Calculated properties

InAl3N3Sb (space group Pm) by DFT (PBEsol) → unit-cell volume 123.6 Å³, number of atoms in the cell 8
NiAs-type chromium antimonide by DFT-LDA → unit cell volume 73.83 Å³, number of atoms in the cell 4, volume per atom 18.46 Å³
rhombohedral Bi4SeTe5 (space group R-3m, rhombohedral) by DFT-LDA → unit cell volume (hexagonal axes, 30 atoms) 964.3 Å³
monoclinic HfTi (space group C2, monoclinic) by DFT (PBEsol) → cell volume 229.3 Å³, number of atoms in the cell 12
monoclinic Pt2Pd5 (space group C2/m, monoclinic) by DFT (PBEsol) → unit cell volume (Z = 2) 204.9 Å³, volume per atom 14.63 Å³
tetragonal Nb2Si (space group I4/mcm, tetragonal) by DFT-LDA → unit-cell volume 187.7 Å³, number of atoms in the cell 12
monoclinic Pt4ZnSi3 (space group Pm, monoclinic) by r2SCAN meta-GGA → unit cell volume 120.6 Å³, number of formula units Z 1, volume per atom 15.07 Å³
triclinic Pd4Cu5Ge (space group P-1, triclinic) by r2SCAN meta-GGA → unit cell volume 131.7 Å³, number of atoms in the cell 10
rhombohedral Ti2GeN (space group R-3m, rhombohedral) by DFT (PBEsol) → cell volume (hexagonal axes) 152.2 Å³, number of atoms in the cell 12, volume per atom 12.68 Å³
normal spinel magnesium orthotitanate by MS2 → cell volume V 589.6 Å³, number of formula units Z 8
Al5N4As (space group I-4m2) by PET-OMAD-S (machine-learned potential) → unit cell volume (20 atoms) 246.7 Å³
LiNb2O5 (space group Cc) by r2SCAN meta-GGA → cell volume V 365.4 Å³, number of formula units Z 4, volume per atom 11.42 Å³
tetragonal HgAl2Te4 (space group I-4, tetragonal) by PBEsol+D3(BJ) → volume of the unit cell 417.1 Å³, number of formula units Z 2
rhombohedral ScGe3O6H3 (space group R3m, rhombohedral) by PET-OMAD-S (machine-learned potential) → unit cell volume (hexagonal axes, Z = 3) 517.9 Å³
tetragonal LaRu2Si2 (space group I4/mmm, tetragonal) by PET-OMat-S (machine-learned potential) → volume of the unit cell (Z = 2) 179.6 Å³, volume per atom 17.96 Å³
tetragonal Sc2AuZn (space group P4/mmm, tetragonal) by r2SCAN meta-GGA → conventional cell volume 75.52 Å³, number of formula units Z 1